Task: estimate the r2SCAN result for Ir₃MgSr₂Sb₄ (space group P4̄m2).
Answer: E above hull 95 meV atom⁻¹, crystal binding energy relative to isolated atoms 4.30 eV per atom, density of states at the Fermi energy 0.47 per eV per atom, γ_band 11.0 mJ/(mol K²), mass density 9.07 g cm⁻³ and ΔHf (incl. SOC) -0.600 eV per atom

Q: What does r2SCAN give for Ag₄Ca₅Ge (space group P4/mmm)?
A: The E above hull is 73 meV atom⁻¹, the crystal binding energy relative to isolated atoms is 2.93 eV per atom, the density of states at the Fermi energy is 0.62 per eV per atom, the γ_band is 14.6 mJ/(mol K²) and the mass density is 4.73 g cm⁻³.

Task: estimate the r2SCAN result for Sc₆GeSb₂Te₃ (space group C2/m).
Answer: E above hull 17 meV atom⁻¹, crystal binding energy relative to isolated atoms 4.56 eV per atom, density of states at the Fermi energy 0.41 per eV per atom, γ_band 11.8 mJ/(mol K²), mass density 5.39 g cm⁻³ and ΔHf (incl. SOC) -1.227 eV per atom

Q: What does r2SCAN give for ZnIrNi₃ (space group P2₁/c)?
A: The E above hull is 22 meV atom⁻¹, the crystal binding energy relative to isolated atoms is 4.60 eV per atom, the density of states at the Fermi energy is 0.77 per eV per atom, the γ_band is 9.10 mJ/(mol K²), the mass density is 12.19 g cm⁻³ and the ΔHf (incl. SOC) is -0.094 eV per atom.

Q: What does r2SCAN give for ZnIr₃Y₂ (space group R3̄m)?
A: The E above hull is 27 meV atom⁻¹, the crystal binding energy relative to isolated atoms is 5.96 eV per atom, the density of states at the Fermi energy is 0.64 per eV per atom, the γ_band is 9.00 mJ/(mol K²), the mass density is 12.81 g cm⁻³ and the ΔHf (incl. SOC) is -0.782 eV per atom.

Q: What does r2SCAN give for Ca2Ni3RuSi4 (space group P-4m2)?
A: The E above hull is 11 meV atom⁻¹, the crystal binding energy relative to isolated atoms is 4.99 eV per atom, the density of states at the Fermi energy is 0.42 per eV per atom, the γ_band is 9.9 mJ/(mol K²) and the mass density is 5.10 g cm⁻³.

Task: estimate the r2SCAN result for Ni₉VY₂ (space group P4/mmm).
Answer: E above hull 136 meV atom⁻¹, crystal binding energy relative to isolated atoms 4.74 eV per atom, density of states at the Fermi energy 0.32 per eV per atom, γ_band 9.1 mJ/(mol K²) and mass density 8.13 g cm⁻³

Task: estimate the r2SCAN result for half-Heusler BiPdHo (remark: 4f levels left out).
Answer: E above hull 0.0 meV atom⁻¹, density of states at the Fermi energy 0.006 per eV per atom, γ_band 0.042 mJ/(mol K²), mass density 10.85 g cm⁻³ and ΔHf (incl. SOC) -1.023 eV per atom

Q: What does r2SCAN give for AuAgCu₂Pd (space group C2/m)?
A: The E above hull is 74 meV atom⁻¹, the crystal binding energy relative to isolated atoms is 3.68 eV per atom, the density of states at the Fermi energy is 0.29 per eV per atom, the γ_band is 3.40 mJ/(mol K²), the mass density is 12.26 g cm⁻³ and the ΔHf (incl. SOC) is -0.045 eV per atom.

Task: estimate the r2SCAN result for NbSe₄ (space group P4/mcc).
Answer: E above hull 49 meV atom⁻¹, crystal binding energy relative to isolated atoms 3.91 eV per atom, density of states at the Fermi energy 0.23 per eV per atom, γ_band 2.70 mJ/(mol K²) and mass density 5.95 g cm⁻³

Q: What does r2SCAN+U give for Mn₂ZnO₆ (space group P3̄1m)?
A: The E above hull is 182 meV atom⁻¹, the density of states at the Fermi energy is 0.26 per eV per atom, the γ_band is 5.58 mJ/(mol K²) and the mass density is 5.13 g cm⁻³.

Task: estimate the r2SCAN result for Ru₃MnSc₄ (space group I4/mmm).
Answer: E above hull 0.0 meV atom⁻¹, crystal binding energy relative to isolated atoms 5.29 eV per atom, density of states at the Fermi energy 0.55 per eV per atom, γ_band 10.40 mJ/(mol K²) and mass density 6.62 g cm⁻³

Q: What does r2SCAN give for Al₂GaSc₈ (space group Immm)?
A: The E above hull is 95 meV atom⁻¹, the crystal binding energy relative to isolated atoms is 4.11 eV per atom, the density of states at the Fermi energy is 0.67 per eV per atom, the γ_band is 17.5 mJ/(mol K²) and the mass density is 3.33 g cm⁻³.

Q: What does r2SCAN give for RhNiP₆ (space group C2/m)?
A: The E above hull is 27 meV atom⁻¹, the crystal binding energy relative to isolated atoms is 4.27 eV per atom, the density of states at the Fermi energy is 0.39 per eV per atom, the γ_band is 7.44 mJ/(mol K²) and the mass density is 4.64 g cm⁻³.

Task: estimate the r2SCAN result for Sc5In6 (space group Immm).
Answer: E above hull 67 meV atom⁻¹, crystal binding energy relative to isolated atoms 3.60 eV per atom, density of states at the Fermi energy 0.61 per eV per atom, γ_band 15.7 mJ/(mol K²) and mass density 5.90 g cm⁻³

In the lab, Cu3As (cubic, I-43d) shows a density of 8 g/cm³.
Task: estimate the r2SCAN result for copper(I) arsenide (Cu3As) (space group Pm3̄m).
Answer: E above hull 46 meV atom⁻¹, crystal binding energy relative to isolated atoms 3.60 eV per atom, density of states at the Fermi energy 0.28 per eV per atom, γ_band 2.64 mJ/(mol K²) and mass density 8.66 g cm⁻³

Task: estimate the r2SCAN result for Ir₂La₃B₂N₃ (space group I4/mmm).
Answer: E above hull 0.0 meV atom⁻¹, crystal binding energy relative to isolated atoms 6.58 eV per atom, density of states at the Fermi energy 0.26 per eV per atom, γ_band 6.0 mJ/(mol K²), mass density 9.49 g cm⁻³ and ΔHf (incl. SOC) -1.298 eV per atom

Task: estimate the r2SCAN result for Fe2Pd3Au3 (space group Pmmm).
Answer: E above hull 34 meV atom⁻¹, crystal binding energy relative to isolated atoms 4.08 eV per atom, density of states at the Fermi energy 0.37 per eV per atom, γ_band 6.96 mJ/(mol K²), mass density 13.79 g cm⁻³ and ΔHf (incl. SOC) -0.104 eV per atom

Task: estimate the r2SCAN+U result for Ni₂BiO₄ (space group Fd3̄m).
Answer: E above hull 56 meV atom⁻¹, density of states at the Fermi energy 0.22 per eV per atom, γ_band 3.71 mJ/(mol K²), mass density 7.67 g cm⁻³ and ΔHf (incl. SOC) -1.105 eV per atom

Q: What does r2SCAN give for Ga₅YLa₄ (space group P4/mmm)?
A: The E above hull is 74 meV atom⁻¹, the crystal binding energy relative to isolated atoms is 4.03 eV per atom, the density of states at the Fermi energy is 0.45 per eV per atom, the γ_band is 10.6 mJ/(mol K²) and the mass density is 6.35 g cm⁻³.

Q: What does r2SCAN give for La3Ir2Cu2Ge4 (space group Immm)?
A: The E above hull is 0.0 meV atom⁻¹, the crystal binding energy relative to isolated atoms is 5.29 eV per atom, the density of states at the Fermi energy is 0.55 per eV per atom, the γ_band is 14.2 mJ/(mol K²), the mass density is 9.06 g cm⁻³ and the ΔHf (incl. SOC) is -0.799 eV per atom.

Task: estimate the r2SCAN result for Pd₄Sr₂Ge₃Si (space group P4̄m2).
Answer: E above hull 33 meV atom⁻¹, crystal binding energy relative to isolated atoms 4.34 eV per atom, density of states at the Fermi energy 0.44 per eV per atom, γ_band 10.4 mJ/(mol K²) and mass density 7.22 g cm⁻³

Q: What does r2SCAN give for SrMo6Se8 (space group R-3)?
A: The E above hull is 0.0 meV atom⁻¹, the crystal binding energy relative to isolated atoms is 4.57 eV per atom, the density of states at the Fermi energy is 0.57 per eV per atom, the γ_band is 20.1 mJ/(mol K²) and the mass density is 6.58 g cm⁻³.

Task: estimate the r2SCAN result for SnGa₁₄In (space group Amm2).
Answer: E above hull 99 meV atom⁻¹, crystal binding energy relative to isolated atoms 2.74 eV per atom, density of states at the Fermi energy 0.36 per eV per atom, γ_band 13.4 mJ/(mol K²), mass density 6.16 g cm⁻³ and ΔHf (incl. SOC) 0.100 eV per atom

Q: What does r2SCAN give for Au₄Er (space group I4/m) (remark: 4f levels left out)?
A: The E above hull is 0.0 meV atom⁻¹, the density of states at the Fermi energy is 0.28 per eV per atom, the γ_band is 3.30 mJ/(mol K²), the mass density is 16.92 g cm⁻³ and the ΔHf (incl. SOC) is -0.650 eV per atom.

Task: estimate the r2SCAN result for Al₇Cu₂Mg₃ (space group R3̄m).
Answer: E above hull 81 meV atom⁻¹, crystal binding energy relative to isolated atoms 3.22 eV per atom, density of states at the Fermi energy 0.28 per eV per atom, γ_band 7.9 mJ/(mol K²) and mass density 3.14 g cm⁻³

Q: What does r2SCAN give for Au₃Ag₂Mg (space group Cmmm)?
A: The E above hull is 14 meV atom⁻¹, the crystal binding energy relative to isolated atoms is 3.22 eV per atom, the density of states at the Fermi energy is 0.28 per eV per atom, the γ_band is 3.90 mJ/(mol K²), the mass density is 13.27 g cm⁻³ and the ΔHf (incl. SOC) is -0.263 eV per atom.

Task: estimate the r2SCAN result for Y₈P₃OS₄ (space group R3̄m).
Answer: E above hull 94 meV atom⁻¹, crystal binding energy relative to isolated atoms 5.82 eV per atom, density of states at the Fermi energy 0.33 per eV per atom, γ_band 12.3 mJ/(mol K²) and mass density 4.70 g cm⁻³

Q: What does r2SCAN give for MgCuGa (space group P-62m)?
A: The E above hull is 60 meV atom⁻¹, the crystal binding energy relative to isolated atoms is 2.98 eV per atom, the density of states at the Fermi energy is 0.27 per eV per atom, the γ_band is 1.92 mJ/(mol K²) and the mass density is 5.66 g cm⁻³.

Q: What does r2SCAN give for RuYSi₂ (space group Pnma)?
A: The E above hull is 31 meV atom⁻¹, the crystal binding energy relative to isolated atoms is 5.81 eV per atom, the density of states at the Fermi energy is 0.42 per eV per atom, the γ_band is 3.96 mJ/(mol K²) and the mass density is 5.89 g cm⁻³.

Task: estimate the r2SCAN result for Zr5Co2Ge (space group I4/mcm).
Answer: E above hull 123 meV atom⁻¹, crystal binding energy relative to isolated atoms 5.56 eV per atom, density of states at the Fermi energy 0.98 per eV per atom, γ_band 18.56 mJ/(mol K²) and mass density 7.19 g cm⁻³

Task: estimate the r2SCAN result for BiNi₄Sr₂Sb₃ (space group P4̄m2).
Answer: E above hull 34 meV atom⁻¹, crystal binding energy relative to isolated atoms 3.72 eV per atom, density of states at the Fermi energy 0.55 per eV per atom, γ_band 13.0 mJ/(mol K²), mass density 7.72 g cm⁻³ and ΔHf (incl. SOC) -0.493 eV per atom